First-principles data

When RbAg3TeSe [No. 12] is calculated with r2SCAN+rVV10, the unit cell volume (24 atoms) is 633.8 Å³. When YCo5P3 [No. 63] is calculated with DFT-r2SCAN, the unit cell volume is 452.5 Å³, the number of formula units Z is 4 and the volume per atom is 12.57 Å³.